First-principles data

CaMg6Zn2 (P4/mmm) by DFT-r2SCAN → spectral extent of optical hyperbolicity 0.00 eV, mean interband ε″ (800–2500 nm) 40
La6BiAs2Se3 (C2/m) by r2SCAN+rVV10 → spectral extent of optical hyperbolicity 0.00 eV, mean interband ε″ (800–2500 nm) 2.9